Simulation summary

When amorphous Ge₁₇Te₃₅Se₄₈ is calculated with r²SCAN+rVV10 (remark: a learned potential made the glass; this method failed its lab check; its conductivities tend to be low), the thermal conductivity (Allen-Feldman, 300 K) is 0.128 W m⁻¹ K⁻¹ and the thermal diffusivity at 300 K is 0.106 mm²/s.
When LaRh₃Pd₂ (space group #191) is calculated with r²SCAN, the EFG tensor eigenvalue Vzz for Pd is -4.17 ×10²¹ V/m², the Pd-site field-gradient asymmetry parameter is 0.00, the magnitude of e²qQ/h at the Pd site is 66.6 MHz and the Pd NQR frequency ν_NQR (highest line) is 20.0 MHz.
When amorphous Ge₂₅Sb₁₈S₅₇ is calculated with r²SCAN+rVV10 (remark: a learned potential made the glass), the harmonic specific heat at 100 K is 0.244 J g⁻¹ K⁻¹, the harmonic specific heat at 150 K is 0.311 J g⁻¹ K⁻¹, the harmonic specific heat at 200 K is 0.351 J g⁻¹ K⁻¹, the harmonic specific heat at 250 K is 0.374 J g⁻¹ K⁻¹, the harmonic specific heat at 300 K is 0.389 J g⁻¹ K⁻¹ and the harmonic specific heat at 400 K is 0.404 J g⁻¹ K⁻¹.
We ran optB88-vdW on siderite (FeCO₃) (space group #167) (remark: in its own antiferromagnetic order) and found that its net magnetization is 0.00 Bohr magnetons per atom.
We ran r²SCAN on Zr₂NiAs (space group #11) and found that its imaginary dielectric function ε2 (interband only) at 0.5 eV is 65, its imaginary dielectric function ε2 (interband only) at 0.75 eV is 44, its imaginary dielectric function ε2 (interband only) at 1 eV is 28, its imaginary dielectric function ε2 (interband only) at 1.25 eV is 18, its imaginary dielectric function ε2 (interband only) at 1.5 eV is 17 and its imaginary dielectric function ε2 (interband only) at 2 eV is 15.
When BaEr₂CuO₅ (space group #62) is calculated with r²SCAN+U, the EFG tensor eigenvalue Vzz for Ba is 11.4 ×10²¹ V/m², the Ba-site field-gradient asymmetry parameter is 0.10, the magnitude of e²qQ/h at the Ba site is 65.2 MHz, the Ba NQR frequency ν_NQR (highest line) is 32.7 MHz, the EFG tensor eigenvalue Vzz for Cu is -13.5 ×10²¹ V/m² and the Cu-site field-gradient asymmetry parameter is 0.02.
We ran r²SCAN+rVV10 on CaLa₂YSb₄ (space group #10) and found that its wavelength of the reflectance dip is 500 nm and its reflectivity at the bottom of the spectral dip is 27 %.
When LiBa₂Si₃ (space group #70) is calculated with r²SCAN, the electron mass parallel to the a-axis is 0.51 m0, the effective mass of electrons along the crystallographic b axis is 0.54 m0 and the me* along c is 2.1 m0.